Calculated properties

crystal, space group, case, theory, remark, result
InTeS2, R-3m, -, r²SCAN+rVV10, -, mean Bader basin volume (In) 14.9 Å³; mean Bader basin volume (Te) 34.1 Å³; mean Bader basin volume (S) 25.8 Å³
YCu2Si2 (yttrium copper silicide), I4/mmm, -, DFT-r2SCAN, -, energy of formation -0.63 eV per atom
Ca5Ta4O15 (calcium tantalum oxide), P-3m1, conduction electrons, r²SCAN + SOC, -, highest power factor over relaxation time (300 K) 8.0 ×10¹⁰ W/(m K² s); highest power factor over relaxation time (600 K) 23 ×10¹⁰ W/(m K² s); highest power factor over relaxation time (900 K) 37 ×10¹⁰ W/(m K² s)
Li2PbSe3 (lithium lead selenide), Imm2, -, DFT (LDA), doubtful: it relaxed to a cell whose proportions differ from the given one's by over 8%, lowest optical phonon at the zone centre (negative if imaginary) 24.56 cm⁻¹
TaBSe, R-3m, -, r²SCAN+rVV10, -, exfoliation energy 25.8 meV/Å²; exfoliation energy 39 meV/atom; layer states at Fermi level 0.16 per eV per atom; layer work function 4.89 eV; layer thickness between outermost nuclei 6.63 Å
W2Re, Cmmm, -, MACE-MPA-0 (machine-learned potential), -, volume 15.6 Å³ per atom
NaPtI4, C2/m, -, r²SCAN+rVV10, -, energy above hull 85 meV/atom; cohesive energy 2.71 eV/atom; density 6.02 g/cm³; formation energy with spin-orbit coupling -0.505 eV/atom
CaCo7Si3 (calcium cobalt silicide), P4/nmm, -, DFT-r2SCAN, -, energy of formation -0.31 eV per atom
Ag4Au7Ge (silver gold germanide), P-1, -, DFT-r2SCAN, -, "electrons per atom (filled shells, Ag 4d) 9.9; band centre from the Fermi level (filled shells, Ag 4d) -4.52 eV; electrons per atom (filled shells, Au 5d) 9.7; band centre from the Fermi level (filled shells, Au 5d) -4.42 eV; electrons per atom (filled shells, Ge 4s) 1.7; band centre from the Fermi level (filled shells, Ge 4s) -8.56 eV"
MgGa2Se2S2, R-3m, electrons, r²SCAN + SOC, -, Seebeck coefficient at 600 K (doping 1e+18 per cm³) -374 μV/K; Seebeck coefficient at 600 K (doping 1e+19 per cm³) -189 μV/K; Seebeck coefficient at 600 K (doping 1e+20 per cm³) -88 μV/K
H2InCl5, P1, -, evGW0@r²SCAN, -, computed smallest direct gap 6.937 eV
V-Ir-Al compound V6IrAl, Pm-3, "Ru replacing Ir (Ru_Ir), 1 in 4", MS0, -, density of states within about 0.4 eV of the Fermi level 0.839 states/eV per atom
HfTaC2 (hafnium tantalum carbide), R-3m, -, DFT-r2SCAN, -, states at the Fermi level per eV per atom of its element (Hf 5d) 0.25; states at the Fermi level per eV per atom of its element (Ta 5d) 0.48; states at the Fermi level per eV per atom of its element (C 2p) 0.15
Sc2CrC3 (scandium chromium carbide), Pbam, -, DFT-r2SCAN, -, computed band gap 0.00 eV
Ca2WInO6 (calcium tungsten indium oxide), Fm-3m, -, HLE17, -, computed band gap 0.00 eV
LaCuOS, P4/nmm, "S monovacancy (VS), in the growth that favours it most", r²SCAN with HSE06 band edges, further charges may be stable, formation energy with Fermi level at valence band top (charge +2) 0.85 eV; formation energy with Fermi level at valence band top (charge 0) 2.22 eV; formation energy with Fermi level at valence band top (charge -1) 4.78 eV; formation energy with Fermi level at valence band top (charge -2) 7.26 eV